Computed values

| compound | space group | method | result |
|---|---|---|---|
| tetragonal silver cadmium indium sulfide (AgCd2InS4) | I-42m, no. 121 | r²SCAN | band edge's slope at 300 K (valence edge at a fixed lattice) 0.08 meV/K; band edge's zero point shift (valence edge at a fixed lattice) 42 meV; band edge's shift at 300 K (valence edge at a fixed lattice) 51 meV |
| corundum-type indium(III) oxide | R-3c, no. 167 | r²SCAN | band edge's slope at 300 K (conduction edge at a fixed lattice) -0.16 meV/K; band edge's zero point shift (conduction edge at a fixed lattice) -91 meV; band edge's shift at 300 K (conduction edge at a fixed lattice) -117 meV |